Simulation summary

Calculations on MnCu4Au5 [P4/mmm] with r²SCAN yield a C11 of 147 GPa, a C12 of 147 GPa, a C13 of 146 GPa, a C33 of 163 GPa, a C44 of 67.2 GPa and a C66 of 79.1 GPa.

With r²SCAN+U, we obtain for V₃O₅ (trivanadium pentoxide) [#2] a C44 of 88.6 GPa, a C55 of 92.9 GPa, a C66 of 94.4 GPa, a C14 of 5.7 GPa, a C15 of 2.1 GPa and a C16 of 1.0 GPa.

With r²SCAN, we obtain for elpasolite Rb2NaAlF6 [Fm-3m] a C11 of 86.3 GPa, a C12 of 32.5 GPa and a C44 of 32.3 GPa.

With r²SCAN, we obtain for Ca₄RhZn [#15] a C44 of 11.3 GPa, a C55 of 10.9 GPa, a C66 of 5.1 GPa, a C15 of 6.3 GPa, a C25 of 4.3 GPa and a C35 of -5.0 GPa.

With r²SCAN, we obtain for Mg₂GeSe₄ [#62] a C44 of 24.3 GPa, a C55 of 22.0 GPa and a C66 of 22.8 GPa.

With r²SCAN, we obtain for Ba3CuRu2O9 [P21/m] a C46 of 7.0 GPa.

With r²SCAN, we obtain for ScMgCuZn [#216] a C11 of 115 GPa, a C12 of 63.5 GPa and a C44 of 68.4 GPa.

Calculations on weberite-type cadmium pyroantimonate with r²SCAN yield a C44 of 91.0 GPa, a C55 of 83.7 GPa and a C66 of 90.0 GPa.

With r²SCAN, we obtain for Sr₂ZnN₂ [#139] a C11 of 128 GPa, a C12 of 33.0 GPa, a C13 of 39.5 GPa, a C33 of 184 GPa, a C44 of 23.0 GPa and a C66 of 50.3 GPa.

With r²SCAN, we obtain for Ti₈In₂Sb [#12] a C44 of 80.3 GPa, a C55 of 40.5 GPa, a C66 of 92.8 GPa, a C15 of -20.5 GPa, a C25 of 15.1 GPa and a C35 of 7.4 GPa.

With r²SCAN, we obtain for KNaGeO₃ [#33] a C11 of 70.6 GPa, a C12 of 35.6 GPa, a C13 of 34.4 GPa, a C22 of 114 GPa, a C23 of 31.1 GPa and a C33 of 75.6 GPa.

With r²SCAN, we obtain for W₃Al₄Ge₂ [#5] a C46 of -5.6 GPa.

With r²SCAN, we obtain for Nb6MnGa [Pm-3] a C11 of 314 GPa, a C12 of 86.1 GPa and a C44 of 76.5 GPa.

Calculations on C18H20N4 [P-1] with r²SCAN+rVV10 yield a C24 of -0.7 GPa, a C25 of -0.7 GPa, a C26 of 0.7 GPa, a C34 of -2.6 GPa, a C35 of 9.0 GPa and a C36 of -4.6 GPa.

With r²SCAN, we obtain for Hf5MoN6 [C2/m] a C44 of 202 GPa, a C55 of 194 GPa, a C66 of 150 GPa, a C15 of -67.5 GPa, a C25 of 59.0 GPa and a C35 of -11.8 GPa.

Calculations on C₂₀H₂₀Cl₂MnN₄O₂ [#2] with r²SCAN+rVV10 yield a C44 of 20.5 GPa, a C55 of 1.7 GPa, a C66 of 4.9 GPa, a C14 of -0.6 GPa, a C15 of -0.1 GPa and a C16 of 0.4 GPa.

Calculations on InTeCl (indium telluride chloride) [#14] with r²SCAN+rVV10 yield a C44 of 14.2 GPa, a C55 of 6.4 GPa, a C66 of 14.7 GPa, a C15 of -2.6 GPa, a C25 of -1.4 GPa and a C35 of -0.7 GPa.

With r²SCAN, we obtain for orthorhombic lithium thiogallate a C11 of 84.2 GPa, a C12 of 37.2 GPa, a C13 of 25.0 GPa, a C22 of 70.2 GPa, a C23 of 27.7 GPa and a C33 of 92.2 GPa.

Calculations on MnGe(SO₄)₃ [#161] with r²SCAN+U and HSE06 yield a C11 of 90.7 GPa, a C12 of 28.5 GPa, a C13 of 80.2 GPa, a C33 of 166 GPa, a C44 of 55.1 GPa and a C14 of -17.5 GPa.

With r²SCAN+rVV10, we obtain for Sr₃MgO [#221] a C11 of 47.7 GPa, a C12 of 28.0 GPa and a C44 of 30.4 GPa.

Calculations on MnP₂O₆ (manganese(II) metaphosphate) [#15] with r²SCAN+U yield a C44 of 42.2 GPa, a C55 of 34.5 GPa, a C66 of 40.4 GPa, a C15 of 4.1 GPa, a C25 of -1.4 GPa and a C35 of -28.7 GPa.

With r²SCAN, we obtain for ScZr₃Sn₂C₂ [#156] a C11 of 242 GPa, a C12 of 71.2 GPa, a C13 of 69.1 GPa, a C33 of 239 GPa, a C44 of 81.5 GPa and a C14 of 1.6 GPa.

With r²SCAN, we obtain for Ba₄Ti₁₁O₂₆ [#1] a C11 of 259 GPa, a C12 of 104 GPa, a C13 of 92.6 GPa, a C22 of 149 GPa, a C23 of 77.8 GPa and a C33 of 253 GPa.

Calculations on YSbO2S [P21/m] with r²SCAN yield a C11 of 108 GPa, a C12 of 56.7 GPa, a C13 of 43.1 GPa, a C22 of 154 GPa, a C23 of 66.3 GPa and a C33 of 137 GPa.